Simulation summary

## BaAg$_3$Sn in #107
r²SCAN results
colour parameter L*: 81
CIELAB a* (+ red, − green): 1
CIELAB b*: -1
CIELAB chroma C*: 1